First-principles data

pyrochlore Y₂Ge₂O₇ [Fd3̄m]; r2SCAN; net moment per formula unit 0.00 μB
trigonal Zr₂N [P3̄m1]; r2SCAN; total magnetic moment per formula unit 0.53 μB
tetragonal CaInCr₂O₈ [I4̄m2]; r2SCAN+U; magnetic moment per formula unit 0.00 μB
hexagonal CsSc(SeO₃)₂ [P6₃mc]; r2SCAN+rVV10; magnetic moment per formula unit 0.00 μB
orthorhombic CsAlGeO₄ [Pmma]; r2SCAN; total magnetic moment per formula unit 0.00 μB
half-Heusler LuPdSb; r2SCAN; net moment per formula unit 0.00 μB
trigonal Ti₁₃Ga₃B₂₀ [P3̄m1]; r2SCAN; net moment 0.00 μB/formula unit
rhombohedral ScTi₂B₂N₂ [R3̄m]; PBE; net magnetic moment 0.00 μB/formula unit
rhombohedral Rb₄Ce₃PuTe₈ [R3̄m]; r2SCAN+rVV10; total magnetic moment 4.0 μB per formula unit
Ti2SiN4 [Pnma]; r2SCAN; magnetic moment 0.00 μB/formula unit
tetragonal CuNi₄O₅ [I4/m]; r2SCAN+U; total magnetic moment 0.00 μB per formula unit
triclinic Ni₄Bi₂S [P1]; r2SCAN+rVV10 (remark: the magnetic order is undecided); total magnetic moment 1.5 μB per formula unit
Tl4SiCS6 [P-1]; r2SCAN+rVV10; magnetic moment 0.00 μB per formula unit
MgCuSn [F-43m]; r2SCAN; magnetic moment per formula unit 0.00 μB
trigonal AcSi₂H [P3m1]; r2SCAN; magnetic moment per formula unit 0.00 μB
monoclinic Ba₂Fe₃O₅ [P2/m]; PBE+U; magnetic moment 0.00 μB/formula unit
tetragonal Ba₄GeTe₂ [I4̄2d]; r2SCAN; magnetic moment 0.00 μB/formula unit
monoclinic Zn₂ZrGeN₄ [Cm]; r2SCAN; total magnetic moment 0.00 μB per formula unit
tetragonal Au₄ZrO₄ [I4̄m2]; r2SCAN; total magnetic moment per formula unit 0.00 μB
VMnAl2 [P4/mmm]; PBEsol+SOC (remark: another spin order may be lower); magnetic moment per formula unit 2.23 μB
GdTa4C5 [C2/m]; r2SCAN; magnetic moment 0.00 μB per formula unit
cubic CaB₆ [Pm3̄m]; r2SCAN+rVV10; magnetic moment per formula unit 0.00 μB
C14 HfAl2 [P63/mmc]; r2SCAN; magnetic moment per formula unit 0.00 μB
rhombohedral B₁₃C₂; r2SCAN; total spin moment 0.00 μB/formula unit
monoclinic ZnGa₂SnP₄ [Pm]; HSE06; total spin moment 0.00 μB per formula unit
hexagonal CsK₂Cd₃P₃ [P6̄2m]; r2SCAN; magnetic moment 0.00 μB/formula unit
orthorhombic CaZn₂F₆ [Pnma]; r2SCAN; total magnetic moment 0.00 μB per formula unit
trigonal Ti₃NbN₄ [P3̄m1]; r2SCAN; magnetic moment per formula unit 0.00 μB
Sc2SnSbTe2 [P-4m2]; r2SCAN+rVV10; total magnetic moment per formula unit 0.00 μ_B
alpha-KNH₂; PBE; net moment per formula unit 0.00 μB
tetragonal CaV₂As₂ [I4/mmm]; r2SCAN; net magnetic moment 0.00 μB per formula unit
HfCrN2 [P-3m1]; WC (remark: another spin order may be lower); net moment 2.34 μB/formula unit